DFT results

DFT (r2SCAN) predicts that tetragonal bismuth orthotantalate [I4_1/a] has a mh* (ab plane) of 1.2 mₑ and an effective mass of holes in the c direction of 6.8 mₑ.
r2SCAN + spin-orbit coupling predicts that p-type carriers in orthorhombic AuAsSe [Pca2_1] (remark: The undoped crystal's own electrons and holes change the coefficient by 10 μV/K or more up to 10¹⁹ per cm³ at 600 K and up to 10¹⁹ at 900 K, and the second set's often at heavier doping and lower temperature too. Those values, of which some even have their sign reversed, hang on the gap, and on giving electrons and holes the same relaxation time. r2SCAN usually makes a gap too narrow. HSE06 gives these bands a gap of 0.71 eV) has a thermoelectric power (TEP) at 300 K with doping of 1e+18 per cubic centimetre of 547 μV/K, a thermoelectric power (TEP) at 300 K with doping of 1e+19 per cubic centimetre of 351 μV/K, a thermoelectric power (TEP) at 300 K with doping of 1e+20 per cubic centimetre of 169 μV/K and a thermoelectric power (TEP) at 300 K with doping of 1e+21 per cubic centimetre of 40 μV/K.
DFT (r2SCAN) predicts that orthorhombic InNbTeO5(TeO3) [Pca2_1] (at 300 K) has a 50% thermal conductivity accumulation frequency at 100 nm grain size of 66 1/cm and a 90% thermal conductivity accumulation frequency at 100 nm grain size of 365 1/cm.
rVV10 predicts that a 2D sheet of monoclinic copper aluminium ditelluride [Pm] (3 layers) has a cleaving energy of 0.40 J m-2.
DFT-PBE gives cubic PrFe4P12 [Im-3] (remark: 4f moments left out) a magnetic moment per atom of 0.00 μB/atom.
DFT (r2SCAN) predicts that rhombohedral Mg2ZnHg4Te7 [R3m] has a volume per atom of 34.0 A^3/atom.
rMS-RPBEl gives a neutral P vacancy in Y3PBi2 [P-3m1] (24-atom cell) a N(E) within ~0.4 eV of EF of 0.301 states/eV per atom.
r2SCAN with HSE06 band edges gives V(Ba) in orthorhombic BaGeOF4 [Pbcm] an emission bandwidth at 300 K for electron capture by a center of charge -1 of 0.79 eV.
DFT (r2SCAN) gives the (001) surface of Ta2Ge [Pnma] (ending in Ta over Ge) a mean tensile surface stress (τ11 + τ22)/2 of 1.3 N/m.
r2SCAN+U gives NaMnFe2(PO4)3 [C2/c] an electron DOS effective mass of 15 mₑ, a 300 K effective density of conduction-band states NC of 1.5e+21 per cm³, a splitting between the lowest CB and the next like-spin CB of 0.01 eV, a hole density-of-states effective mass of 21 mₑ, an effective valence band density of states (300 K) of 2.4e+21 per cm³ and an energy separation to the next valence band of the same spin of 0.00 eV.
HSE06 + spin-orbit coupling predicts that electron carriers in hexagonal barium titanium selenide has a peak τ-scaled power factor σS²/τ at 300 K of 17 ×10¹⁰ W/(m K² s), a peak τ-scaled power factor σS²/τ at 600 K of 25 ×10¹⁰ W/(m K² s) and a peak τ-scaled power factor σS²/τ at 900 K of 24 ×10¹⁰ W/(m K² s).
r2SCAN + spin-orbit coupling gives electron carriers in two-layer pseudowollastonite (monocalcium silicate) a thermoelectric power (TEP) at 300 K with doping of 1e+18 per cubic centimetre of -400 μV/K, a thermoelectric power (TEP) at 300 K with doping of 1e+19 per cubic centimetre of -210 μV/K and a thermoelectric power (TEP) at 300 K with doping of 1e+20 per cubic centimetre of -66 μV/K.